Computed values

compound; space group; system; theory; remark; result
hexagonal FeInO3; No. 194; temperature: 300 K; r²SCAN+U; -; "lattice thermal conductivity within one 100 nm grain (a) 13 W/(m K); lattice thermal conductivity within one 100 nm grain (b) 13 W/(m K); lattice thermal conductivity within one 100 nm grain (c) 8.7 W/(m K)"
rhombohedral Ir1 Ni2 O6 Zn1; No. 146; temperature: 600 K; r²SCAN+U; -; "lattice thermal conductivity within one 100 nm grain (a) 2.6 W/(m K); lattice thermal conductivity within one 100 nm grain (b) 2.6 W/(m K); lattice thermal conductivity within one 100 nm grain (c) 2.5 W/(m K)"
orthorhombic Ca1 Pb1 Sr1; No. 62; temperature: 300 K; r²SCAN; -; "lattice thermal conductivity within one 100 nm grain (a) 0.95 W/(m K); lattice thermal conductivity within one 100 nm grain (b) 1.2 W/(m K); lattice thermal conductivity within one 100 nm grain (c) 0.97 W/(m K)"
orthorhombic O1 Sn1 Sr1 Te1; No. 62; temperature: 600 K; r²SCAN+rVV10; -; "lattice thermal conductivity within one 100 nm grain (a) 0.49 W/(m K); lattice thermal conductivity within one 100 nm grain (b) 0.82 W/(m K); lattice thermal conductivity within one 100 nm grain (c) 0.56 W/(m K)"
trigonal Ga1 Ge1 Sb1; No. 164; temperature: 600 K; r²SCAN+rVV10; "metallic, and in good metals electrons carry most of the heat; the lattice part leaves out scattering by electrons, so may be too high"; "lattice thermal conductivity within one 100 nm grain (a) 6.1 W/(m K); lattice thermal conductivity within one 100 nm grain (b) 6.1 W/(m K); lattice thermal conductivity within one 100 nm grain (c) 4.2 W/(m K)"
trigonal Ca1 Mg5 P4; No. 164; temperature: 600 K; r²SCAN; -; "lattice thermal conductivity within one 100 nm grain (a) 1.4 W/(m K); lattice thermal conductivity within one 100 nm grain (b) 1.4 W/(m K); lattice thermal conductivity within one 100 nm grain (c) 1.4 W/(m K)"
orthorhombic Ca2Si; -; temperature: 300 K; r²SCAN; -; "lattice thermal conductivity within one 100 nm grain (a) 1.9 W/(m K); lattice thermal conductivity within one 100 nm grain (b) 2.0 W/(m K); lattice thermal conductivity within one 100 nm grain (c) 2.0 W/(m K)"
orthorhombic Cl1 H2 Lu1 O2; No. 62; temperature: 300 K; r²SCAN+rVV10; -; "lattice thermal conductivity within one 100 nm grain (b) 6.6 W/(m K); lattice thermal conductivity within one 100 nm grain (c) 3.5 W/(m K)"
SrCaZnP2; Cmc21; at 600 K; r²SCAN; -; "lattice thermal conductivity within one 100 nm grain (a) 1.8 W/(m K); lattice thermal conductivity within one 100 nm grain (b) 0.54 W/(m K); lattice thermal conductivity within one 100 nm grain (c) 0.85 W/(m K)"
orthorhombic In1 Mo1 O4 Zn1; No. 74; temperature: 600 K; r²SCAN+U; -; "lattice thermal conductivity within one 100 nm grain (a) 5.8 W/(m K); lattice thermal conductivity within one 100 nm grain (b) 4.8 W/(m K); lattice thermal conductivity within one 100 nm grain (c) 5.4 W/(m K)"
monoclinic Ni1 O10 P2 V2; No. 14; temperature: 300 K; r²SCAN+U; -; "lattice thermal conductivity within one 100 nm grain (a) 3.9 W/(m K); lattice thermal conductivity within one 100 nm grain (b) 3.9 W/(m K); lattice thermal conductivity within one 100 nm grain (c) 3.2 W/(m K)"
monoclinic Cr2 O13 P4; No. 14; temperature: 300 K; r²SCAN+U; -; "lattice thermal conductivity within one 100 nm grain (a) 2.1 W/(m K); lattice thermal conductivity within one 100 nm grain (b) 2.6 W/(m K); lattice thermal conductivity within one 100 nm grain (c) 2.2 W/(m K)"
YbPO4; I41/amd; at 600 K; r²SCAN; -; "lattice thermal conductivity within one 100 nm grain (a) 4.0 W/(m K); lattice thermal conductivity within one 100 nm grain (b) 4.0 W/(m K); lattice thermal conductivity within one 100 nm grain (c) 5.3 W/(m K)"
monoclinic O6 Si2 Zr1; No. 15; temperature: 300 K; r²SCAN; -; "lattice thermal conductivity within one 100 nm grain (a) 4.9 W/(m K); lattice thermal conductivity within one 100 nm grain (b) 4.9 W/(m K); lattice thermal conductivity within one 100 nm grain (c) 9.0 W/(m K)"
tetragonal Ag1 Se2 Y1; No. 113; temperature: 300 K; r²SCAN; -; "lattice thermal conductivity within one 100 nm grain (a) 1.2 W/(m K); lattice thermal conductivity within one 100 nm grain (b) 1.2 W/(m K); lattice thermal conductivity within one 100 nm grain (c) 0.96 W/(m K)"
rhombohedral Ba1 O24 P6 Ti4; No. 148; temperature: 300 K; r²SCAN; -; "lattice thermal conductivity within one 100 nm grain (a) 1.6 W/(m K); lattice thermal conductivity within one 100 nm grain (b) 1.6 W/(m K); lattice thermal conductivity within one 100 nm grain (c) 1.9 W/(m K)"
tetragonal Be1 Cd4 Te5; No. 82; temperature: 300 K; r²SCAN+rVV10; -; "lattice thermal conductivity within one 100 nm grain (a) 1.6 W/(m K); lattice thermal conductivity within one 100 nm grain (b) 1.6 W/(m K); lattice thermal conductivity within one 100 nm grain (c) 1.4 W/(m K)"
orthorhombic Ba1 Ga2 S2 Te2; No. 66; temperature: 300 K; r²SCAN+rVV10; -; "lattice thermal conductivity within one 100 nm grain (a) 1.9 W/(m K); lattice thermal conductivity within one 100 nm grain (b) 0.93 W/(m K); lattice thermal conductivity within one 100 nm grain (c) 0.73 W/(m K)"
ThAg2P2; P-3m1; at 600 K; r²SCAN; -; "lattice thermal conductivity within one 100 nm grain (a) 1.1 W/(m K); lattice thermal conductivity within one 100 nm grain (b) 1.1 W/(m K); lattice thermal conductivity within one 100 nm grain (c) 0.80 W/(m K)"
Mg2SnO4; Pbam; at 600 K; r²SCAN; -; "lattice thermal conductivity within one 100 nm grain (a) 3.5 W/(m K); lattice thermal conductivity within one 100 nm grain (b) 3.1 W/(m K); lattice thermal conductivity within one 100 nm grain (c) 5.7 W/(m K)"
monoclinic Cr1 P1 S3 Se1; No. 12; temperature: 600 K; r²SCAN+rVV10; -; "lattice thermal conductivity within one 100 nm grain (a) 4.2 W/(m K); lattice thermal conductivity within one 100 nm grain (b) 3.2 W/(m K); lattice thermal conductivity within one 100 nm grain (c) 0.53 W/(m K)"
triclinic Ag2 F5; No. 2; temperature: 300 K; r²SCAN; -; "lattice thermal conductivity within one 100 nm grain (a) 0.85 W/(m K); lattice thermal conductivity within one 100 nm grain (b) 1.2 W/(m K); lattice thermal conductivity within one 100 nm grain (c) 1.3 W/(m K)"
hexagonal As1 Ca1 Cu1; No. 194; temperature: 300 K; r²SCAN; -; "lattice thermal conductivity within one 100 nm grain (a) 4.7 W/(m K); lattice thermal conductivity within one 100 nm grain (b) 4.7 W/(m K); lattice thermal conductivity within one 100 nm grain (c) 2.3 W/(m K)"
triclinic F6 Mg1 O2 V2; No. 1; temperature: 600 K; r²SCAN+U; -; "lattice thermal conductivity within one 100 nm grain (a) 2.0 W/(m K); lattice thermal conductivity within one 100 nm grain (b) 2.0 W/(m K); lattice thermal conductivity within one 100 nm grain (c) 1.3 W/(m K)"